At the evGW0@r²SCAN level, monoclinic C₄HN₅ [P2₁/c] (+1.5% uniaxial strain parallel to [100]) shows a theoretical smallest direct gap of 7.253 eV.
At the hybrid DFT (HSE06) level, cubic Cd₃Te₄Zn [P-43m] shows a theoretical smallest direct gap of 1.743 eV and a harmonic average of the effective mass of holes over crystal directions of 0.233 m_e.
At the HSE06 with r²SCAN's spin-orbit shift level, a vertical WSi₂N₄/InSe heterostructure of monolayers shows a theoretical energy gap of InSe of 2.39 eV and a theoretical energy gap of WSi₂N₄ of 2.73 eV.
According to DFT (r2SCAN), cubic trisilver phosphate has an energy separation between the two highest valence bands of 0.32 eV.
At the DFT (r2SCAN) level, substitutional indium on the aluminum site (In_Al) in orthorhombic AlGeO₅Y [Pbam] (1-in-4 replacement) shows a unit-cell edge length a of 7.306 angstrom, a b lattice parameter of 8.412 angstrom, a cell length c of 5.716 angstrom, a ⟨d⟩ from the doped site to its 6 NNs of 2.093 angstrom and a change in cell volume per atom of 3.717 %.
According to DFT (r2SCAN), monoclinic La₂O₄Zn (001) [C2/m] (outermost layer O, subsurface La, from the bulk band edges) has a surface electron affinity of 2.2 eV.
According to hybrid DFT (HSE06), tetragonal AlSe₂Sn [I4/mcm] has a theoretical band gap with SOC of 0.00 eV.
According to DFT (r2SCAN), cubic HoIn [Pm-3m] has a stiffness matrix element C11 of 72.0 GPa, a stiffness matrix element C12 of 59.7 GPa and a stiffness matrix element C44 of 51.4 GPa.
At the DFT (r2SCAN) level, G-La2Si2O7 [P21/c] shows a G-modulus of 41.2 GPa, a Young's modulus of 107 GPa, a Poisson's ratio ν of 0.30, a ρ of 4.69 g/cm3, a K of 86.3 GPa and an A^U of 0.48. Experimentally, it has a density of 4.61 g/cm³ (type G (pseudo-orthorhombic, P21/n), powder, 293 K, pycnometer).
According to DFT (r2SCAN), TaPtGa [F-43m] (at 600 K) has a 50% thermal conductivity accumulation frequency at 100 nm grain size of 88 cm-1 and a 90% thermal conductivity accumulation frequency at 100 nm grain size of 150 cm-1.
According to r²SCAN+rVV10, Sc5Te4Se [I4/mmm] has a ρ of 5.56 g/cm3, a decomposition energy (negative if stable) of 75 meV per atom, a crystal binding energy relative to isolated atoms of 4.78 eV per atom and a D(EF) of 0.65 per eV per atom.
According to hybrid DFT (HSE06), a random alloy of AlSb0.927N0.073 [F-43m] has a theoretical band gap with SOC of 0.66 eV.
At the DFT (r2SCAN) level, a self-trapped hole in orthorhombic BT2 (BaTi₂O₅) [Pnma] shows a polaron binding energy of 0.64 eV, an energy level above the valence band maximum of 2.02 eV and a structural distortion energy ΔE_dist of 1.38 eV.
According to DFT (r2SCAN), monoclinic IrPt₄Rh₃ [C2/m] has an ε″ (interband, 0.5 eV) of 189, an ε″ (interband, 0.75 eV) of 89, an ε″ (interband, 1 eV) of 55, an ε″ (interband, 1.25 eV) of 43, an ε″ (interband, 1.5 eV) of 39 and an ε″ (interband, 2 eV) of 24.
According to DFT (r2SCAN), Sc2CoGa [Fm-3m] has a net spin moment of 0.0 μB/atom.
At the DFT (r2SCAN) level, V2Pt9Zn [P4/mmm] shows an average Bader volume per V atom of 9.0 Å3, an average Bader volume per Pt atom of 16.5 Å3 and an average Bader volume per Zn atom of 10.0 Å3.
According to r²SCAN+rVV10 shifted to the HSE06 gap, K3Pb2NbS6 [C2/m] has a refractive index na at 589 nm of 1.57, a refractive index for 589 nm light polarised parallel to the b-axis of 1.59 and a refractive index at 589 nm normal to the ab plane of 2.70.
At the DFT (r2SCAN) level, tetragonal Ca₄In₅Mg [P4/mmm] shows a real part ε1 of the complex permittivity for 633 nm light of -12 and an imaginary permittivity ε″ at 633 nm of 11.
According to DFT (r2SCAN), cubic F₆Fr₂LuTl [Fm-3m] has a r2SCAN band gap without spin-orbit coupling of 5.18 eV.
According to DFT (r2SCAN), LaFe12 [I4/mmm] has a plasma frequency of 3.67 eV, an rms band velocity at the Fermi level of 3.22 ×10⁵ m/s, a figure of merit ρ0λ of 15.0 ×10⁻¹⁶ Ω m², a minimum plasma frequency of 3.38 eV, a maximum plasma energy ħω_p of 4.18 eV and a ρλ product along the best axis of 11.3 ×10⁻¹⁶ Ω m².
At the DFT (r2SCAN) level, rock-salt cadmium monoxide (311) (outermost layer half a plane of O, subsurface Cd) shows an E_surf of 1.1 J/m2. In the lab, CdO (Fm-3m) shows a mean surface energy of 0.5 J/m² (rough surface enthalpy from heat of dissolution of powder, heat of solution calorimetry).
According to r²SCAN+U, orthorhombic chromium orthoniobate (CrNbO₄) [Pbcn] has an average Bader volume per Cr atom of 7.8 Å3, an average Bader volume per Nb atom of 9.0 Å3 and an average Bader volume per O atom of 11.9 Å3.
According to r²SCAN with HSE06 band edges, a tantalum-on-zinc antisite defect (Ta_Zn) in triclinic FO₃TaZn [P-1] (remark: further charges may be stable) has an ε(3+/+) − Ev of 4.22 eV, an Ec − ε(3+/+) of 1.76 eV, an ε(+/0) − Ev of 4.52 eV, an Ec − ε(+/0) of 1.46 eV, an ε(0/−) − Ev of 5.00 eV and an Ec − ε(0/−) of 0.97 eV.
According to DFT (r2SCAN), monoclinic calcium metaborate dihydrate (CaB₂O₂(OH)₄) [C2/c] has a stiffness matrix element C11 of 147 GPa, a stiffness matrix element C12 of 39.0 GPa, a stiffness matrix element C13 of 32.3 GPa, a stiffness matrix element C22 of 111 GPa, a stiffness matrix element C23 of 60.1 GPa and a stiffness matrix element C33 of 199 GPa.
According to r²SCAN with HSE06 band edges, substitutional strontium on the silver site (Sr_Ag) in tetragonal AgCuGeHgS₄ [I-4] (optimal growth conditions for forming the defect) has a charge-state +1 formation energy (EF at the VB maximum) of 0.81 eV and a charge-state 0 formation energy (EF at the VB maximum) of 1.85 eV.
According to hybrid DFT (HSE06), substitutional nitrogen on the sulfur site (N_S) in tetragonal CdMg₄S₅ [I-4m2] (Wyckoff position 4f (0, 0.5, 0.65)) has an ε(0/−) − Ev of 1.06 eV and an Ec − ε(0/−) of 2.68 eV.
At the HSE06+D3 level, orthorhombic silicon(IV) sulfide (-1.5% equibiaxial strain in (010)) shows a longest Si bond length in the first coordination shell of 2.120 angstrom and an εzz (z normal to the (010) plane) of 1.008 %.
According to DFT (r2SCAN), orthorhombic CoMoNi [Imm2] has a magnitude of the Co quadrupole coupling constant of 58.2 MHz, a highest nuclear quadrupole resonance frequency of cobalt of 12.4 MHz, an electric field gradient (EFG) Vzz at nickel nuclei of -0.76 ×10²¹ V/m², a ηQ(Ni) of 0.62, a magnitude of the Ni quadrupole coupling constant of 2.98 MHz and a highest nuclear quadrupole resonance frequency of nickel of 1.58 MHz.
According to r²SCAN+rVV10, triclinic As₂CsTe₄ (11-1) [P-1] has an E_surf of 0.2 J/m2.
According to DFT (r2SCAN), cubic CuGaMnNi [F-43m] has an enthalpy of formation of -0.2 eV per atom.
According to M11-L, cubic Al₂La₆NO [Fm-3m] (-3% equibiaxial strain in (110)) (remark: doubtful) has a DOS within ~0.2 eV of EF of 0.475 states/eV per atom.
According to r²SCAN+rVV10, monoclinic AlAuCl₆K₂ [C2] has a me* (DOS) of 0.96 m_e, a conduction band effective density of states Nc at 300 K of 2.4e+19 per cm³, a splitting between the lowest and second-lowest conduction bands of 1.08 eV, a mh* of 6.0 m_e, a hole DOS effective mass of 12 m_e and an effective valence band density of states (300 K) of 1e+21 per cm³.